Calculated properties

## MnCrVO4 in Imma, No. 74
GW (G₀W₀@r2SCAN) results
energy separation between the spin-up and spin-down valence band maxima: 0.95 eV
absolute energy difference between the majority- and minority-spin CBMs: 1.04 eV
quasiparticle weight at the valence band maximum: 0.64
Z_CBM: 0.63